DFT results

compound & space group & system & method & remark & result & measured \\
\hline
La2Rh3Si5 & Ibam & - & r2SCAN, harmonic & - & ratio of the lowest phonon gap's upper edge to its lower (1 if there is no gap) by r2SCAN 1.06; zero-point energy by r2SCAN 38.3 meV per atom; vibrational entropy at 298 K by r2SCAN 291 J/(mol K) & - \\
Zr3Nb2Ge3 & P63/mcm & - & r²SCAN & - & energy above hull 19 meV/atom; cohesive energy 6.00 eV/atom; states at Fermi level 0.56 per eV per atom; unenhanced Sommerfeld coefficient 10.64 mJ/(mol K²); density 7.56 g/cm³ & - \\
Pt (platinum) & Fm-3m, #225 & - & PET-OMAD-S (machine-learned potential) & - & mean linear thermal expansion coefficient at 300 K 9.477 10⁻⁶/K; mean Grüneisen parameter at 300 K 2.800; heat capacity at constant pressure at 300 K 24.75 J/(mol K); entropy at 298.15 K 40.34 J/(mol K) & linear thermal expansion coefficient = 9 10⁻⁶/K (fcc, 293 K), Grüneisen parameter = 2.54 (fcc), heat capacity = 25.3 J/(mol K), standard entropy = 9.95 cal/(mol K) (Ag type (fcc), 298 K) \\
ZnN4H8Cl2 & C2/m, #12 & - & r2SCAN+rVV10 & - & vibrational entropy (50 K) 20 J/(mol K); vibrational entropy (100 K) 61 J/(mol K); vibrational entropy (200 K) 141 J/(mol K); vibrational entropy (298 K) 202 J/(mol K); vibrational entropy (600 K) 344 J/(mol K); vibrational entropy (1000 K) 477 J/(mol K) & - \\
WMoIrAl & Pmmm, #47 & - & PBEsol+DMFT & - & electronic heat capacity coefficient γ 4.920 mJ/(mol K²) & - \\
MnGeTeO6 & P-31c, #163 & - & r2SCAN+U & - & isochoric heat capacity (50 K) 18.9 J/(mol K); isochoric heat capacity (100 K) 57.6 J/(mol K); isochoric heat capacity (200 K) 121.5 J/(mol K); isochoric heat capacity (298 K) 161.1 J/(mol K); isochoric heat capacity (600 K) 204.3 J/(mol K); isochoric heat capacity (1000 K) 216.9 J/(mol K) & - \\
Zr6RhN & P-1 & - & r²SCAN & - & energy above hull 70 meV/atom; cohesive energy 6.22 eV/atom; states at Fermi level 0.68 per eV per atom; unenhanced Sommerfeld coefficient 12.72 mJ/(mol K²); density 7.10 g/cm³ & - \\
BaSrZn2F8 & I-4, #82 & - & r²SCAN & - & isochoric heat capacity (50 K) 78 J/(mol K); isochoric heat capacity (100 K) 158 J/(mol K); isochoric heat capacity (200 K) 236 J/(mol K); isochoric heat capacity (298 K) 265 J/(mol K); isochoric heat capacity (600 K) 290 J/(mol K); isochoric heat capacity (1000 K) 296 J/(mol K) & - \\
Ni4In3Sn2Sb & P3m1, #156 & -3.6% biaxial strain in (0001), no Poisson relaxation & PBEsol+DMFT & - & electronic heat capacity coefficient γ 8.72 mJ/(mol K²) & - \\
Cs3SbS4 (cesium tetrathioantimonate) & Pnma, #62 & - & r2SCAN+rVV10 & - & vibrational entropy (50 K) 80.0 J/(mol K); vibrational entropy (100 K) 165.6 J/(mol K); vibrational entropy (200 K) 278.4 J/(mol K); vibrational entropy (298 K) 351.2 J/(mol K); vibrational entropy (600 K) 486.4 J/(mol K); vibrational entropy (1000 K) 587.2 J/(mol K) & - \\
Mn2S3 (manganese(III) sulfide) & R-3, #148 & - & r²SCAN & - & energy above hull 39 meV/atom; cohesive energy 3.94 eV/atom; states at Fermi level 0.29 per eV per atom; unenhanced Sommerfeld coefficient 3.40 mJ/(mol K²); density 3.72 g/cm³ & - \\
Mn3Pd3Au2 & Cmmm, #65 & - & r²SCAN & - & energy above hull 12 meV/atom; cohesive energy 4.04 eV/atom; states at Fermi level 0.20 per eV per atom; unenhanced Sommerfeld coefficient 3.84 mJ/(mol K²); density 11.76 g/cm³; formation energy with spin-orbit coupling -0.448 eV/atom & - \\
CrCo5 & - & (100) thin film, ~7 Å thick ({110} of the parent cubic lattice), outermost Co replaced by Fe & PBEsol+DMFT & - & electronic heat capacity coefficient γ 90.30 mJ/(mol K²) & - \\
Pt3Al2 & I4/mmm, #139 & - & r²SCAN & - & energy above hull 76 meV/atom; cohesive energy 5.76 eV/atom; states at Fermi level 0.32 per eV per atom; unenhanced Sommerfeld coefficient 3.75 mJ/(mol K²); density 14.54 g/cm³; formation energy with spin-orbit coupling -0.871 eV/atom & - \\
Mg3Ni8Sn & R3m, #160 & - & r²SCAN & - & energy above hull 39 meV/atom; cohesive energy 3.93 eV/atom; states at Fermi level 0.91 per eV per atom; unenhanced Sommerfeld coefficient 25.8 mJ/(mol K²); density 7.05 g/cm³; formation energy with spin-orbit coupling -0.131 eV/atom & - \\
Cu3BS4 & I-42m, #121 & - & r2SCAN, harmonic, at constant volume & - & harmonic heat capacity at 298 K by r2SCAN 168.8 J/(mol K) & - \\
Ca4Rh7Bi6 & Im-3m & - & ab initio molecular dynamics (r2SCAN, at a learned potential's melting point) & - & heat of fusion by ab initio dynamics 420 kJ/mol; change of volume on melting 12.9 %; volume of the crystal at the calculated melting point, by ab initio dynamics 22.35 Å³ per atom; density of the melt at the calculated melting point, by ab initio dynamics 8.26 g/cm³; density of states at the Fermi level of the melt at the calculated melting point, by ab initio dynamics 0.71 per eV and atom & - \\
Mg2HfZrRh2Ga2 & P-4m2 & P-4m2 order with 67% unlike pairs & PBEsol+DMFT & - & electronic heat capacity coefficient γ 11.800 mJ/(mol K²) & - \\
YRuP & Pnma, #62 & - & r²SCAN & - & energy above hull 119 meV/atom; cohesive energy 5.73 eV/atom; states at Fermi level 0.38 per eV per atom; unenhanced Sommerfeld coefficient 2.67 mJ/(mol K²); density 7.17 g/cm³ & - \\
ScZrPd3 & C2/m, #12 & - & r²SCAN & - & energy above hull 76 meV/atom; cohesive energy 5.17 eV/atom; states at Fermi level 0.49 per eV per atom; unenhanced Sommerfeld coefficient 5.80 mJ/(mol K²); density 8.72 g/cm³ & - \\
CoSnGe & F-43m, #216 & - & r²SCAN & - & energy above hull 145 meV/atom; cohesive energy 3.88 eV/atom; states at Fermi level 0.48 per eV per atom; unenhanced Sommerfeld coefficient 3.39 mJ/(mol K²); density 8.13 g/cm³; formation energy with spin-orbit coupling 0.076 eV/atom & - \\
LaNiAl3 & I-4m2, #119 & - & PBEsol+DMFT & - & electronic heat capacity coefficient γ 7.395 mJ/(mol K²) & - \\
β-Ti2Se & - & - & r²SCAN & - & energy above hull 6 meV/atom; cohesive energy 4.89 eV/atom; states at Fermi level 0.70 per eV per atom; unenhanced Sommerfeld coefficient 4.95 mJ/(mol K²); density 5.96 g/cm³ & - \\
non-crystalline Si0.68Ca0.26Mg0.06O1.68 & - & - & r2SCAN+rVV10 & a learned potential made the glass & vibrational entropy at 300 K 1.92 k_B per atom; zero-point energy 93.3 meV/atom & - \\